Simulation summary

- Li2MnSnSe4 [I-4]: HSE12s magnetic moment 0.00 μB per formula unit
- V3O2F4 [C2]: r2SCAN+rVV10 magnetic moment 7.00 μB per formula unit